[r2SCAN meta-GGA] LiOsGe2O6 [Fm-3m]: volume of the unit cell = 444.6 Å³, number of formula units Z = 4
[GGA-PBEsol] GaHfN2F [P-6m2]: volume of the unit cell (Z = 1) = 60.12 Å³, volume per atom = 12.02 Å³
[r2SCAN meta-GGA] Ga4Sn3Pb [I-42m]: volume of the unit cell (Z = 2) = 380.6 Å³
[r2SCAN meta-GGA] Co6Pd2C [P4/mmm]: volume of the unit cell (Z = 1) = 105.8 Å³